orthorhombic La2RhPt9 (Cmmm)
functional: r2SCAN
L* (CIELAB colour): 83
a*: -1
b* value: 3
C* (CIELAB color): 3

cubic Li3Cu4F12 (Im-3)
functional: r2SCAN
L* (CIELAB colour): 22
a*: -13
b* value: 5
C* (CIELAB color): 14

NiAuO2 (R-3m)
functional: r²SCAN+U
L* (CIELAB colour): 45
a*: -1
b* value: -14
C* (CIELAB color): 14

Ba2Sr3Si7 (P-62m)
functional: r2SCAN
L* (CIELAB colour): 68
a*: -2
b* value: -6
C* (CIELAB color): 6